Simulation summary

Al3Pd2Nb in P4/mmm, tetragonal was studied in DFT (r2SCAN), where its bare Drude plasma energy equals 5.00 eV, its smallest eigenvalue of the unscreened plasma frequency tensor equals 4.86 eV, its lowest plasmon energy equals 18.39 eV, its LSPR quality factor −ε′/ε″ (λ = 633 nm) equals 0.16, its total solar absorptance of an opaque surface equals 40 % and its visible light transmission (VLT) through a 10 nm film equals 27 %. AgAsS in Pnma, orthorhombic was studied in DD-RSH-CAM with spin-orbit coupling, where its theoretical DD-RSH-CAM minimum direct gap minus fundamental gap equals 0.10 eV. Al5RhY in P4/mmm, tetragonal was studied in DFT (r2SCAN), where its bulk modulus B_0 equals 102 GPa. Within DFT (r2SCAN), CuMgP in F-43m, cubic is found to have a CBM effective mass of 0.46 m₀.